compound, space group, case, method, remark, result, observed
TiIrCuZn, I-4m2, -, DFT (r2SCAN), -, ε2^inter(3 eV) 19; ε2^inter(5 eV) 9.3, -
Pd9Sc2V, "P4/mmm, No. 123", -, DFT (r2SCAN), -, Sc 3d electron count per atom (filled states) 1.7; centroid of the occupied Sc 3d PDOS (EF = 0) -2.69 eV; V 3d electron count per atom (filled states) 3.6; centroid of the occupied V 3d PDOS (EF = 0) -2.13 eV; Pd 4d electron count per atom (filled states) 9.3; centroid of the occupied Pd 4d PDOS (EF = 0) -2.92 eV, -
"N in place of Si at the interface of NiSi2(111) on Si(111), type A", -, 1.95×10¹⁴ per cm², hybrid DFT (HSE06), another sort of site lies lower; an idealized interface; the same calculation in r2SCAN failed its lab check, "Schottky barrier height for electrons, φBn 0.65 eV; Schottky barrier height for holes 0.50 eV", -
1L WS2 contacted by Nb2CS2, -, -, r²SCAN+rVV10, -, unrelaxed W_sep 0.323 J m-2; interface distance d 3.26 angstrom; work function Φ of the contact 5.78 eV; sheet-induced vacuum level shift -0.212 eV, -
BiLaS, "I4/mmm, No. 139", -, r²SCAN+rVV10, -, La 5d electron count per atom (filled states) 1.8; La 4f electron count per atom (filled states) 0.2; centroid of the occupied La 4f PDOS (EF = 0) -2.10 eV; Bi 6s electron count per atom (filled states) 1.7; centroid of the occupied Bi 6s PDOS (EF = 0) -10.78 eV; Bi 6p electron count per atom (filled states) 3.3, -
ClErH, "R-3m, No. 166", -, hybrid DFT (HSE06), -, intrinsic thermopower at 300 K -22 μV/K; intrinsic thermopower at 600 K -30 μV/K; intrinsic thermopower at 900 K -33 μV/K, -
ilmenite-type MgSnO3, R-3, interstitial Sn, r²SCAN with HSE06 band edges, -, number of unpaired electrons in the +4 charge state 0.00; number of unpaired electrons in the +3 charge state 1; number of unpaired electrons in the +2 charge state 0.00; number of unpaired electrons in the 0 charge state 0.00, -
CaClO6Tl, "P312, No. 149", -, DFT-PBEsol, -, E_f -0.52 eV atom⁻¹, -
"amorphous Ge–Si–Sb–Te (29 at.% Ge, 24 at.% Si, 16 at.% Sb and 31 at.% Te)", -, -, r²SCAN+rVV10, a learned potential made the glass; this method failed its lab check; its conductivities tend to be low, κAF at 100 K 0.149 W m⁻¹ K⁻¹; κAF at 150 K 0.158 W m⁻¹ K⁻¹; κAF at 200 K 0.162 W m⁻¹ K⁻¹; κAF at 250 K 0.164 W m⁻¹ K⁻¹; κAF at 400 K 0.166 W m⁻¹ K⁻¹; κAF at 500 K 0.167 W m⁻¹ K⁻¹, -
Cu4SnGe, Cmcm, -, DFT-PBEsol, -, rigidity modulus 47 GPa; modulus of elasticity 125 GPa, -
Bi2BrHoO4, "P4/mmm, No. 123", at 300 K, DFT (r2SCAN), -, cubic-to-harmonic force ratio in percent at classical thermal displacements 15; percent of heat-carrying phonon scattering due to four-phonon processes 10; off-diagonal contribution to lattice thermal conductivity in percent 3, -
"amorphous Ge–Te–Se (37 at.% Ge, 36 at.% Te and 27 at.% Se)", -, -, r²SCAN with HSE06's shift, a learned potential made the glass, optical constant n at 1550 nm 3.713, -
C31H34Co3O6P3, "P1, No. 1", -, r²SCAN+rVV10, -, E_above_hull 220 meV/atom; atomization energy per atom 4.88 eV atom⁻¹; ρ 1.61 g/cc, -
Cl4KNaZn, "P21/m, No. 11", -, r²SCAN+rVV10, -, effective mass of electrons at an angle of 5° to the crystallographic c axis 0.44 m0; electron effective mass along [010] 0.45 m0; me* at 5° from the (100) plane normal 0.47 m0, -
(10-12)-oriented Al2Fe3Ge surface, "P63/mmc, No. 194", -, DFT (r2SCAN), -, work function φ 4.15 eV, -
mercury sulfide, "C2/c, No. 15", -, r²SCAN+rVV10, -, bulk modulus 27 GPa, HgS (phase not stated): bulk modulus = 68.6 GPa
MgHg4Se5, P3m1, -, r²SCAN+rVV10, -, average atomic basin volume of magnesium from Bader analysis 7.0 Å^3; average atomic basin volume of mercury from Bader analysis 27.1 Å^3; average atomic basin volume of selenium from Bader analysis 33.8 Å^3, -
V0.033Be0.967Te, "F-43m, No. 216", substitutionally disordered alloy, DFT (r2SCAN), -, E_f -0.45 eV atom⁻¹, -
Al3LaO7Sr, "Cmm2, No. 35", -, DFT (r2SCAN), -, electron–LO-phonon coupling constant αe 2.53; Eb (electron polaron) 152 meV; polaron-renormalized electron effective mass 0.83 m0; hole Fröhlich coupling constant 7.90; mean longitudinal optical phonon energy 58 meV, -
Nb4NiRh4, I4/mmm, -, DFT (r2SCAN), -, volume 15.2 A^3/atom, -
NbNiRu2, "P4/mmm, No. 123", -, DFT (r2SCAN), without LO-TO splitting, highest optical phonon frequency at Γ 233 cm-1, -
AgLa3Mg, "Cmcm, No. 63", -, DFT (r2SCAN), -, electric field gradient Vzz at Mg -0.28 ×10²¹ V/m²; Mg quadrupolar asymmetry parameter ηQ 0.11; size of the Mg NMR quadrupolar coupling CQ 1.34 MHz; maximum magnesium nuclear quadrupole resonance (NQR) frequency 0.401 MHz, -
CsAl2SbTe2, P-4m2, -, HSE06+D3, -, net spin moment 0.00 μ_B/atom, -
AgVF6, P42/mcm, -, r²SCAN+SOC, "The undoped crystal's own electrons and holes change the coefficient by 10 μV/K or more up to 10¹⁹ per cm³ at 900 K, and the second set's often at heavier doping and lower temperature too. Those values hang on the gap, and on giving electrons and holes the same relaxation time. r2SCAN usually makes a gap too narrow. HSE06 gives these bands a gap of 2.40 eV; The holes are so heavy that they may hop rather than move in bands, which the calculation assumes", undoped Seebeck coefficient α at 600 K (scattering rate ∝ DOS) 978 μV/K; undoped Seebeck coefficient α at 900 K (scattering rate ∝ DOS) 648 μV/K, -
La2O10SSe2, "C2/c, No. 15", -, DFT (r2SCAN), -, bulk modulus 57 GPa, -
BiMo/a-Al2O3 interface, -, -, r²SCAN with HSE06 band edges, a learned potential made the glass; doubtful, p-type barrier height 4.028 eV, -
CaZnZr2N4, Cmcm, -, DFT (r2SCAN), -, E_above_hull 47 meV/atom; atomization energy per atom 5.66 eV atom⁻¹; ρ 5.59 g/cc, -
Rb4NpPu3O12, I4/mmm, -, r²SCAN+U, -, E_f -2.81 eV atom⁻¹, -
Na2O7Si2Zn2, "Ama2, No. 40", -, DFT (r2SCAN), -, conduction-band density-of-states effective mass 0.46 m0; effective DOS Nc (T = 300 K) 7.7e+18 per cm³; E_CB2 − E_CB1 0.74 eV; hole effective mass 4.9 m0; hole DOS effective mass 7.7 m0; effective DOS Nv (T = 300 K) 5.4e+20 per cm³, -
Co2Ge2Pb, "P-3m1, No. 164", -, hybrid DFT (HSE06), -, lowest Γ-point phonon frequency excluding acoustic modes (imaginary reported as negative) 30.77 cm-1, -
Ca2Pd17, "R-3m, No. 166", -, DFT (r2SCAN), -, product of resistivity and electron mean free path along the least favourable axis 15.6 ×10⁻¹⁶ Ω m², -
Mg2MoO4, "P4122, No. 91", -, r²SCAN+U shifted to the HSE06 gap, -, n∞ 2.03; clamped-ion dielectric permittivity ε(∞) 4.10; real refractive index (589 nm) 2.15; long-wavelength Δn 0.119; refractive-index anisotropy at 589 nm 0.176; energy at which direct absorption first reaches 1 per micrometre 2.10 eV, -